Simulation summary

Within r²SCAN with HSE06 band edges, Fe<sub>Li</sub> in LiPrO<sub>2</sub> (space group P2<sub>1</sub>/c, no. 14) (remark: further charges may be stable) is found to have an unpaired-spin count for q = +3 of 4, an unpaired-spin count for q = +2 of 5, an unpaired-spin count for q = +1 of 4, an unpaired-spin count for q = 0 of 3 and an unpaired-spin count for q = -1 of 2.